compound & space group & functional & result \\
\hline
SrMgCdSi$_2$ & P4$_2$/mmc & TM & unit cell volume 217.6 Å³; number of atoms in the cell 10 \\
YPd$_2$Sn & Fm-3m & WC & unit cell volume (16 atoms) 303.0 Å³ \\